Computed values

[DFT-HSE06] RbMnScSe3 in Cmcm, #63: calculated Eg (direct) = 2.56 eV
[DFT-r2SCAN] Mg2SeS in P-4m2: shear modulus = 19 GPa, Young's modulus (Y) = 52 GPa
[DFT-r2SCAN] Fe2Co3 in I4/mmm (remark: without LO-TO splitting): maximum zone-center phonon frequency (no LO-TO splitting) = 306 cm^-1
[DFT-r2SCAN] Sc2NiCu in P4/mmm, #123: real part of the dielectric constant at a wavelength of 633 nm = -0.33, ε2 at 633 nm = 7.6
[SevenNet-l3i5+D3(BJ) (machine-learned potential)] C6HI2N3O6 in C2, #5: bulk modulus = 14 GPa
[DFT-r2SCAN] gamma-TeO2 in P212121, O 1s core level, reference: IrO2, in space group 136: VBM-referenced binding energy (BE) = 528.71 eV, core-electron binding energy shift (ΔCEBE) = -1.29 eV, initial-state CLS = -2.61 eV, relaxation contribution to the binding energy shift = 1.32 eV
[r2SCAN+U shifted to the HSE06 gap] Fe6OF11 in P1: calculated onset energy in excess of the band gap Eg = 0.21 eV, direct absorption onset at α = 10 μm⁻¹ = 3.82 eV, optical absorption coefficient for vertical transitions at a wavelength of 589 nm = 0.0068 per μm, theoretical maximum power conversion efficiency of a 0.5 μm thick solar cell from direct absorption = 7.1 %
[RPA@r2SCAN] Ag2SnAs2 in P-3m1, #164: formation energy from the elements = 0.1 eV/atom
[r2SCAN+rVV10] Ba2YMg2Bi4 in C2/m, #12: plasma energy ħω_p = 2.34 eV, rms band velocity at the Fermi level = 7.72 ×10⁵ m/s, ρλ = 73.4 ×10⁻¹⁶ Ω m², smallest intraband plasma frequency = 0.44 eV, ωp,max = 3.98 eV, figure of merit ρλ along the optimal transport axis = 25.7 ×10⁻¹⁶ Ω m²
[DFT-r2SCAN] Ti5Ru in P6_3/mmc, #194: plasma energy ħω_p = 2.14 eV, rms band velocity at the Fermi level = 1.74 ×10⁵ m/s, ρλ = 20.2 ×10⁻¹⁶ Ω m², smallest intraband plasma frequency = 2.09 eV, ωp,max = 2.24 eV, figure of merit ρλ along the optimal transport axis = 18.7 ×10⁻¹⁶ Ω m²
[DFT-r2SCAN] TaFe2Ru in F-43m, #216: total DOS at the Fermi energy calculated with SOC = 0.28 per eV per atom, binding energy per atom relative to free atoms (SOC included) = 5.86 eV/atom
[DFT-r2SCAN] Ca2Zn4Ge3Si in P-4m2, #115: real part of the dielectric constant at a wavelength of 633 nm = 15, ε2 at 633 nm = 18
[DFT-HSE06] GaIrS in Pmn21: ion-clamped dielectric constant = 14.8, optical index n = 3.84, optical birefringence = 0.326, electronic zero-frequency reflectivity R(0) = 0.345, electronic polarizability = 9.58 Å³ per formula unit
[r2SCAN+rVV10] LaRhSb in P6_3/mmc, #194: optical absorption per unit volume of a small spherical particle in water between 400 and 700 nm = 20 μm²/μm³, optical absorption per unit volume of a small spherical particle in water between 700 and 1350 nm = 8.2 μm²/μm³
[DFT-r2SCAN] Sr3Ga2Al4 in C2/m, #12: density of states at the Fermi level = 0.34 per eV per atom
[r2SCAN+rVV10] K3Ce2NpSe6 in C2/m, #12: atomic volume = 31 Å^3/atom
[r2SCAN+rVV10] Na3Ce3InS8 in R-3m, #166: average Bader volume per Na atom = 9.3 Å³, average Bader volume per Ce atom = 19.5 Å³, average Bader volume per In atom = 15.6 Å³, average Bader volume per S atom = 33.3 Å³
[DFT-r2SCAN] InAl6P7 in Imm2, #44, at the lattice parameters of InGa6P7: average nearest-neighbor distance ⟨dNN⟩ = 2.372 angstrom, average Al-site bond length (4 nearest neighbors) = 2.368 angstrom
[DFT-r2SCAN] Ti2B3 in Cmcm, #63: elastic tensor component C11 = 444 GPa, elastic tensor component C12 = 116 GPa, elastic tensor component C13 = 99.1 GPa, elastic tensor component C22 = 561 GPa, elastic tensor component C23 = 56.1 GPa, elastic tensor component C33 = 626 GPa
[DFT-PBEsol] K4SeTe in R-3m, #166: atomic volume = 40 Å^3/atom
[r2SCAN+rVV10] monoclinic Nb2Se(100) on a cubic Ir(110) substrate: separation work = 3.67 J/m², minimum distance across the interface d_min = 2.54 angstrom, work function of Nb2Se minus that of Ir = -1.02 eV
[DFT-HSE06] CoAlCu in I4mm, #107: atomic volume = 12 Å^3/atom
[r2SCAN + spin-orbit coupling] Co6NiAs4 in P-6m2, #187: MAE density = -0.79 MJ/m³, magneto-crystalline anisotropy energy E_MCA = -0.17 meV per magnetic atom, spin-only saturation magnetization μ₀M_s = 0.20 T
[DFT-r2SCAN] NaZnAs in Pnma, #62: atomic volume = 19 Å^3/atom
[r2SCAN + spin-orbit coupling] RbNbO3 in P-1, electrons (remark: The electrons are so heavy that they may hop rather than move in bands, which the calculation assumes): maximum PF/τ at 300 K = 4.2 ×10¹⁰ W/(m K² s), maximum PF/τ at 600 K = 7.2 ×10¹⁰ W/(m K² s), maximum PF/τ at 900 K = 8.4 ×10¹⁰ W/(m K² s)
[PET-OMAD-S (machine-learned potential)] Cu2HfP2 in P-3m1, #164: atomic volume = 15 Å^3/atom
[r2SCAN+rVV10 with HSE06 band edges] rhombohedral RbHoSe2(10-14) covered by cubic InSb(110) (remark: 4f levels left out): valence band offset Ev(InSb) − Ev(RbHoSe2) = 1.13 eV, conduction band offset Ec(InSb) − Ec(RbHoSe2) = -1.34 eV
[DFT-r2SCAN] SrIrZn2 in R3m, #160, -3% biaxial strain parallel to (0001): DOS within ~0.2 eV of EF = 0.413 states/eV per atom, mean Fermi velocity ⟨vF⟩ = 4.325 10⁵ m/s, ΔE vs. the undeformed cell = 28.77 meV/atom, mean in-plane stress (negative in compression) = -6.883 GPa
[HSE06 + spin-orbit coupling] MgGe2Se3 in Immm, #71: intrinsic a-axis conductivity normalised by the relaxation time τ at 600 K = 0.00065 ×10¹⁸ per Ω m s, intrinsic a-axis conductivity normalised by the relaxation time τ at 900 K = 0.028 ×10¹⁸ per Ω m s, σb/τ (undoped, 600 K) = 0.0042 ×10¹⁸ per Ω m s, σb/τ (undoped, 900 K) = 0.14 ×10¹⁸ per Ω m s, ratio of c-axis electrical conductivity to relaxation time at 600 K without doping = 0.00059 ×10¹⁸ per Ω m s, ratio of c-axis electrical conductivity to relaxation time at 900 K without doping = 0.023 ×10¹⁸ per Ω m s
[DFT-r2SCAN] Cs2CdV2O6Cl2 in Cm, #8: maximum longitudinal piezoelectric stress coefficient = 0.68 C/m², largest longitudinal piezoelectric charge coefficient = 25.2 pC/N, maximum shear piezoelectric charge constant = 28.7 pC/N, magnitude of dh = 22.3 pC/N, piezoelectric voltage constant g33 maximized over crystal orientation = 258 mV m/N, max. thickness-mode k² = 16.0 %
[DFT-HSE06] CsAg3Cd4F12 in Im-3, #204: calculated band-gap energy = 3.1 eV
[DFT-PBEsol] Ca3AuAl3Ge2 in P-62m, #189: elastic stiffness coefficient c33 = 151.1 GPa, elastic stiffness coefficient c44 = 67.32 GPa, Poisson's ratio (Voigt–Reuss–Hill average) = 0.179, longitudinal sound velocity vl (polycrystalline) = 5.406 km/s, polycrystalline transverse sound velocity = 3.379 km/s, elastic Debye temperature θD = 406.7 K